Task: estimate the mBEEF result for rhombohedral Ta₂CrFe₃ [R3̄m] (remark: doubtful; other calculations of this phase find no net moment).
Answer: total magnetic moment 2.79 μB/formula unit

Task: estimate the r2SCAN+rVV10 result for orthorhombic CsTl₃I₄ [Cmmm].
Answer: net magnetic moment 0.00 μB per formula unit

Task: estimate the r2SCAN+rVV10 result for orthorhombic CaLa₂Bi₃ [Immm].
Answer: magnetic moment 0.00 μB/formula unit

Q: What does r²SCAN give for orthorhombic Sc₅As₄S [Immm]?
A: The total magnetic moment is 0.00 μB per formula unit.

Task: estimate the PBEsol result for monoclinic Ho₃NbO₇ [P2₁/c] (remark: 4f moments left out).
Answer: magnetic moment 0.00 μB/formula unit

Task: estimate the r²SCAN result for tetragonal Zr₅Ti₃Co₂Ag₆ [I4mm] (remark: another spin order may be lower).
Answer: net moment 4.89 μB per formula unit

Q: What does r²SCAN give for monoclinic TiMo₃Sn₂ [C2/m]?
A: The total magnetic moment per formula unit is 0.00 μB.

Task: estimate the PBEsol result for orthorhombic Co₂Pt₂Fe [Imm2] (remark: another spin order may be lower).
Answer: net moment per formula unit 6.83 μB

Q: What does PBEsol give for ScTi3Co6Ni2 [R3m] (remark: another spin order may be lower)?
A: The magnetic moment is 2.90 μB per formula unit.

Task: estimate the r²SCAN result for tetragonal CaRuRhP₂ [P4/nmm] (remark: the magnetic order is undecided).
Answer: net moment 0.39 μB per formula unit

Q: What does r2SCAN+U give for BaThTi2O6 [P-1]?
A: The total magnetic moment is 0.00 μB/formula unit.

Q: What does LDA give for cubic TmPtSb [F4̄3m] (remark: other calculations of this phase find no net moment)?
A: The total spin moment is 1.63 μB per formula unit.

Task: estimate the r²SCAN result for rhombohedral MnCoAl₂ [R3̄m] (remark: the magnetic order is undecided).
Answer: net moment 1.41 μB/formula unit

Q: What does r2SCAN+U give for rhombohedral Pb₅Mn₃O₁₂ [R3]?
A: The total spin moment is 3.0 μB/formula unit.

Q: What does optB86b-vdW give for tetragonal Li₂PbGeS₄ [I4̄2m]?
A: The magnetic moment is 0.00 μB per formula unit.

Q: What does r²SCAN give for rhombohedral TiW₄ [R3̄m]?
A: The total magnetic moment per formula unit is 0.00 μB.

Task: estimate the r2SCAN+rVV10 result for Li3Pb2Cl7 [C2/m].
Answer: net magnetic moment 0.00 μB per formula unit

Q: What does PBEsol give for rhombohedral AmBi [R3̄m]?
A: The magnetic moment is 0.00 μB per formula unit.

Q: What does r²SCAN give for LaCoAs2 [Cmmm]?
A: The total magnetic moment per formula unit is 0.00 μB.

Task: estimate the r²SCAN result for orthorhombic LiVN₂ [Pna2₁].
Answer: total spin moment 0.00 μB per formula unit

Task: estimate the HSE06 result for NiCoS2 [R-3m] (remark: another spin order may be lower).
Answer: total spin moment 1.0 μB per formula unit

Task: estimate the r2SCAN+rVV10 result for hexagonal ScNiSn [P6̄2m].
Answer: total spin moment 0.00 μB per formula unit

Q: What does r²SCAN give for L12 VPt₃?
A: The magnetic moment per formula unit is 1.44 μB.

Q: What does r²SCAN give for orthorhombic SrCaSnSi₂ [Pnma]?
A: The magnetic moment per formula unit is 0.00 μB.